Task: estimate the r2SCAN+rVV10 result for R-3c Ga2O3(0001) on R-3m Ge4As2Te7(0001).
Answer: W$_{sep}$ 0.561 J m-2, shortest interatomic distance across the interface 2.86 angstrom and interfacial dipole 1.06 eV

Q: What does r2SCAN+rVV10 with HSE06 band edges give for R-3m Ba3V2O8(01-12) on R-3m NaLuS2(10-14)?
A: The ΔE$_v$ (film relative to the substrate) is -2.29 eV and the ΔE$_c$ (film relative to the substrate) is -0.192 eV.

Q: What does DFT (LDA) give for a (010)-oriented Cs$_2$Ge$_3$Te$_5$ surface [C2/m, No. 12] (film 4.3 angstroms in thickness)?
A: The theoretical band gap E$_g$ is 0.7 eV.

Task: estimate the DFT (r2SCAN) result for O vacancy in amorphous SnO2 (mean over sites, Fermi level at the valence band's top, against O2 molecules) (remark: the same calculation in HSE06 failed its lab check; a learned potential made the glass).
Answer: E$_f$ (q = +2) -0.71 eV and E$_f$ (q = 0) 2.71 eV

Q: What does DFT (r2SCAN) give for Zn$_4$Ba$_3$ [Cmcm, No. 63]?
A: The mean atoms-in-molecules (AIM) charge on Ba is 1.01 e and the mean atoms-in-molecules (AIM) charge on Zn is -0.76 e.

Q: What does DFT (r2SCAN) give for ZrRhGa5 [P4/mmm]?
A: The 400–700 nm absorption cross section per volume of a sphere in water in the small-particle limit is 14 μm²/μm³ and the 700–1350 nm absorption cross section per volume of a sphere in water in the small-particle limit is 6.0 μm²/μm³.

Q: What does r2SCAN with HSE06 band edges give for the point defect Fe$_\text{Ga}$ in GaAuS$_2$ [Cc, No. 9]?
A: The (0/1-) level relative to the valence band maximum is 0.77 eV and the (0/1-) level's depth below the conduction band minimum is 1.38 eV.

Q: What does hybrid DFT (HSE06) give for KAlSiO4 [P31c]?
A: The high-frequency relative permittivity is 2.31, the optical refractive index is 1.52, the refractive index anisotropy (Δn) is 0.003, the sub-gap reflectivity R is 0.043 and the electronic polarizability is 7.32 Å³ per formula unit.
Experiment gives KAlSiO4 (kalsilite, P63) a refractive index of 1.54 (at 589 nm, anisotropic crystal) and a size of the birefringence of 0.005 (at 589 nm).